r2SCAN+rVV10 predicts that C16H14N4 [P21/c] has a Bader volume averaged over C sites of 10.3 Å3, a Bader volume averaged over H sites of 6.5 Å3 and a Bader volume averaged over N sites of 14.9 Å3.
r2SCAN meta-GGA gives CaIrIn4 [Cmcm] a Bader volume averaged over Ca sites of 15.0 Å3, a Bader volume averaged over Ir sites of 26.1 Å3 and a Bader volume averaged over In sites of 24.8 Å3.
r2SCAN meta-GGA predicts that the yttrium palladium oxide Y₃PdO [Cmcm] has a Bader volume averaged over Y sites of 17.8 Å3, a Bader volume averaged over Pd sites of 34.9 Å3 and a Bader volume averaged over O sites of 14.1 Å3.
r2SCAN meta-GGA predicts that FeRuRh₆ intermetallic [P4/mmm] has a Bader volume averaged over Fe sites of 10.1 Å3, a Bader volume averaged over Ru sites of 13.3 Å3 and a Bader volume averaged over Rh sites of 14.2 Å3.
r2SCAN meta-GGA predicts that Ce4Rh12Si [Im-3m] has a Bader volume averaged over Ce sites of 16.7 Å3, a Bader volume averaged over Rh sites of 17.1 Å3 and a Bader volume averaged over Si sites of 8.3 Å3.
r2SCAN meta-GGA predicts that Sr₄IrSn intermetallic [C2/c] has a Bader volume averaged over Sr sites of 25.9 Å3, a Bader volume averaged over Ir sites of 41.4 Å3 and a Bader volume averaged over Sn sites of 68.0 Å3.
r2SCAN+rVV10 gives NpH3F9 [Cc] a Bader volume averaged over Np sites of 13.9 Å3, a Bader volume averaged over H sites of 0.9 Å3 and a Bader volume averaged over F sites of 16.4 Å3.
r2SCAN+rVV10 gives the cesium lanthanum indium bromide CsLaIn₂Br₆ [R3] a Bader volume averaged over Cs sites of 40.6 Å3, a Bader volume averaged over La sites of 22.6 Å3, a Bader volume averaged over In sites of 34.1 Å3 and a Bader volume averaged over Br sites of 42.2 Å3.
r2SCAN meta-GGA gives Zr₃Ir₂CuAl₃ intermetallic [P6̄2m] a Bader volume averaged over Zr sites of 13.6 Å3, a Bader volume averaged over Ir sites of 28.8 Å3, a Bader volume averaged over Cu sites of 24.2 Å3 and a Bader volume averaged over Al sites of 10.4 Å3.
r2SCAN meta-GGA predicts that Gd₂AgAl₃ intermetallic [R3̄m] has a Bader volume averaged over Gd sites of 19.5 Å3, a Bader volume averaged over Ag sites of 25.5 Å3 and a Bader volume averaged over Al sites of 19.6 Å3.
r2SCAN meta-GGA predicts that the cerium iridium silicide CeIrSi₃ [I4mm] has a Bader volume averaged over Ce sites of 19.3 Å3, a Bader volume averaged over Ir sites of 25.0 Å3 and a Bader volume averaged over Si sites of 14.6 Å3.
r2SCAN+rVV10 gives Cl6 Cs2 Li1 Sb1 [Fm3̄m] a Bader volume averaged over Cs sites of 36.5 Å3, a Bader volume averaged over Li sites of 3.7 Å3, a Bader volume averaged over Sb sites of 17.8 Å3 and a Bader volume averaged over Cl sites of 31.3 Å3.
r2SCAN+U gives Cu1 O8 S2 Sn1 [P1̄] a Bader volume averaged over Cu sites of 9.1 Å3, a Bader volume averaged over Sn sites of 19.4 Å3, a Bader volume averaged over S sites of 3.4 Å3 and a Bader volume averaged over O sites of 13.4 Å3.
r2SCAN+rVV10 predicts that the copper indium telluride Cu₃InTe₄ [P4̄m2] has a Bader volume averaged over Cu sites of 16.5 Å3, a Bader volume averaged over In sites of 24.4 Å3 and a Bader volume averaged over Te sites of 35.6 Å3.
r2SCAN meta-GGA predicts that ErMoC2 [Pnma] has a Bader volume averaged over Er sites of 13.0 Å3, a Bader volume averaged over Mo sites of 12.4 Å3 and a Bader volume averaged over C sites of 12.7 Å3.
r2SCAN meta-GGA predicts that B1 Si1 W4 [P4/mcc] has a Bader volume averaged over W sites of 14.6 Å3, a Bader volume averaged over Si sites of 12.4 Å3 and a Bader volume averaged over B sites of 9.1 Å3.